Calculated properties

With DFT-HSE06, we obtain for Ti3C2P in P63/mmc a lowest Γ-point phonon frequency excluding acoustic modes (imaginary reported as negative) of 122.8 cm^-1.

With DFT-HSE06, we obtain for a slab model of the (100) surface of Ni₅Pd₇ (thickness ≈ 11 Å, Co substituted for the outermost Ni) (remark: doubtful: the cells may be in different spin or electronic states, so their differences needn't come from the stated change) a DOS within ~0.2 eV of EF of 0.280 states/eV per atom, a spin polarisation in the vicinity of the Fermi level of -18.77 % and a largest local spin magnetic moment μ_spin of 2.483 Bohr magnetons.

With r²SCAN+rVV10, we obtain for monoclinic FeRbSe₂ in C2/c a Rb rms displacement from equilibrium along a, ⟨u_a²⟩^(1/2), at 298 K of 0.159 Å, a √⟨u_b²⟩ of Rb at 298 K of 0.159 Å, a root mean square atomic displacement (Rb, ∥ c, 298 K) of 0.155 Å, a Fe rms displacement from equilibrium along a, ⟨u_a²⟩^(1/2), at 298 K of 0.125 Å, a √⟨u_b²⟩ of Fe at 298 K of 0.133 Å and a root mean square atomic displacement (Fe, ∥ c, 298 K) of 0.104 Å.

Calculations on Sc4BBrCl4 in C2/m with DFT-r2SCAN yield a shortest interatomic distance d_min of 2.281 Å.

Calculations on trigonal AlGa₂Pt₂ in P3̄m1 with DFT-r2SCAN yield a mean Bader effective charge QB of Pt of -1.78 e, a mean Bader effective charge QB of Ga of 0.73 e and a mean Bader effective charge QB of Al of 2.10 e.

Calculations on the neutral Va_Ba defect in monoclinic MgSr₂Ba₆ in C2/m (Wyckoff position 4i (0.28, 0, 0.18), Ba-rich limit) with DFT-r2SCAN yield an E_f (unrelaxed) of 2.25 eV and a net magnetic moment change Δμ of 2.4 Bohr magnetons.

With DFT-r2SCAN, we obtain for cubic AlMn₄V₃ in Im3̄m a formation energy from the elements of -0.30 eV/atom.

With DFT-r2SCAN, we obtain for monoclinic TiNp₂Na₃S₆ in C2/m a nearest-neighbour bond length d(Ti–S) of 2.58 Å, a nearest-neighbour bond length d(Np–S) of 2.77 Å and a nearest-neighbour bond length d(Na–S) of 2.85 Å.